With r²SCAN, we obtain for Ta4Pd2N (Fd-3m) a DOS(EF) (with SOC) of 0.54 per eV per atom.
With r2SCAN+rVV10, we obtain for Y₂ZnBi₄ (P4̄m2, No. 115) a DOS(EF) (with SOC) of 0.30 per eV per atom.
Calculations on Cu2Au8Zn (C2/m) with r²SCAN yield a DOS(EF) (with SOC) of 0.31 per eV per atom.
With r²SCAN, we obtain for NaPt₃O₆ (Cmmm, No. 65) a DOS(EF) (with SOC) of 0.21 per eV per atom and an atomization energy per atom with SOC of 4.24 eV per atom.